{"formula": "Sr2Ru3O8", "sg": "C2/m", "xc": "r²SCAN", "elongation of the equilibrium shape": 1.07, "flatness of the equilibrium shape": 1.14, "share of the equilibrium shape on its main form of face [%]": 36, "mean surface energy of the equilibrium shape [J/m²]": 0.95, "formation energy of a 5 nm particle [eV per atom]": -1.707, "sphericity of the equilibrium shape": 0.91}
{"formula": "LaNb4O6", "sg": "P4/mmm", "xc": "r²SCAN", "elongation of the equilibrium shape": 1, "flatness of the equilibrium shape": 1.149, "share of the equilibrium shape on its main form of face [%]": 32, "mean surface energy of the equilibrium shape [J/m²]": 1.42, "formation energy of a 5 nm particle [eV per atom]": -2.489, "sphericity of the equilibrium shape": 0.90}
{"formula": "Ta2Te3", "sg": "C2/m", "xc": "r2SCAN+rVV10", "elongation of the equilibrium shape": 1.18, "flatness of the equilibrium shape": 3.93, "share of the equilibrium shape on its main form of face [%]": 65, "mean surface energy of the equilibrium shape [J/m²]": 0.40, "formation energy of a 5 nm particle [eV per atom]": -0.298, "sphericity of the equilibrium shape": 0.67}
{"formula": "Ti5Co3", "sg": "P4/mmm", "xc": "r²SCAN", "elongation of the equilibrium shape": 1, "flatness of the equilibrium shape": 1.07, "share of the equilibrium shape on its main form of face [%]": 46, "mean surface energy of the equilibrium shape [J/m²]": 2.22, "formation energy of a 5 nm particle [eV per atom]": -0.044, "sphericity of the equilibrium shape": 0.94}
{"formula": "Ti6N5", "sg": "C2/m", "xc": "r2SCAN+rVV10", "elongation of the equilibrium shape": 1.03, "flatness of the equilibrium shape": 1, "share of the equilibrium shape on its main form of face [%]": 67, "mean surface energy of the equilibrium shape [J/m²]": 1.936, "formation energy of a 5 nm particle [eV per atom]": -1.742, "sphericity of the equilibrium shape": 0.81}
{"formula": "GdCuBr", "sg": "P-3m1", "xc": "r2SCAN+rVV10", "elongation of the equilibrium shape": 1, "flatness of the equilibrium shape": 6.82, "share of the equilibrium shape on its main form of face [%]": 78, "mean surface energy of the equilibrium shape [J/m²]": 0.29, "formation energy of a 5 nm particle [eV per atom]": -0.957, "sphericity of the equilibrium shape": 0.54}
{"formula": "Bi2(SeO3)2(SeO4)", "sg": "C2/c", "xc": "r²SCAN", "elongation of the equilibrium shape": 1.69, "flatness of the equilibrium shape": 1.11, "share of the equilibrium shape on its main form of face [%]": 33, "mean surface energy of the equilibrium shape [J/m²]": 0.32, "formation energy of a 5 nm particle [eV per atom]": -0.971, "sphericity of the equilibrium shape": 0.88}
{"formula": "Sc2InTe", "sg": "P6_3/mmc", "xc": "r2SCAN+rVV10", "remark": "with most of the surface rearranged", "elongation of the equilibrium shape": 1.46, "flatness of the equilibrium shape": 1, "mean surface energy of the equilibrium shape [J/m²]": 0.83, "formation energy of a 5 nm particle [eV per atom]": -0.647, "sphericity of the equilibrium shape": 0.93, "share of the equilibrium shape on {0001} [%]": 1.2}